Calculated properties

| compound | symmetry | method | result |
|---|---|---|---|
| Ca2YAgSe4 | P2/m | B1WC | conventional cell volume (Z = 1) 193.8 Å³ |
| FeB-type lanthanum monosilicide | - | r2SCAN | cell volume V (Z = 4) 207.2 Å³; volume per atom 25.90 Å³ |
| lithium tantalate | Cmcm | rVV10 | volume of the unit cell (Z = 4) 283.6 Å³ |
| LiCuS | P42/mmc | PET-OMat-S (machine-learned potential) | conventional cell volume (Z = 2) 86.54 Å³ |
| Mg4HfZr3Rh4Ga4 | P-43m | MS0 | volume of the unit cell 269.1 Å³; number of formula units Z 1 |
| BaAg2Pb2 | I4/mmm | HSE12s+SOC | unit cell volume 292.6 Å³; number of atoms in the cell 10 |
| magnesium germanium phosphide | I-42d | r2SCAN | unit cell volume 351.8 Å³; number of formula units Z 4 |
| NdHoZr2O7 | Imma | r2SCAN | volume of the conventional unit cell 592.2 Å³; number of atoms in the cell 44; volume per atom 13.46 Å³ |
| Cs4AuSb | Cmcm | r2SCAN | cell volume (24 atoms) 1132 Å³ |
| Y2CuZnP2O2 | P-4m2 | PBEsol | cell volume (8 atoms) 122.8 Å³ |
| MgCo3Sn4O12 | Im-3 | PBE+U | cell volume V (Z = 2) 471.2 Å³ |
| Cu2ZrO5 | Cc | r2SCAN | cell volume V (32 atoms) 343.7 Å³ |
| lutetium chloride | C2/m | r2SCAN | cell volume V (16 atoms) 484.2 Å³; volume per atom 30.26 Å³ |
| Al2AsP | I-42d | r²SCAN+rVV10 | unit cell volume 344.6 Å³; number of atoms in the cell 16 |
| Cs3NaS2 | P-4m2 | PET-OMat-S (machine-learned potential) | unit-cell volume 250.4 Å³; number of formula units Z 1 |
| InAl3SbAs3 | P3m1 | HSE06 | unit cell volume (8 atoms) 206.6 Å³ |